DFT results

Calculations on Zr2MoWSe8 in Pm (1 + 1 superlattice) with r2SCAN+D3(BJ) yield a volume of 22.5 Å³/atom.

With PBEsol+D3(BJ), we obtain for Hg$_3$PbTe$_4$ in #215 a volume of 36.2 Å³/atom.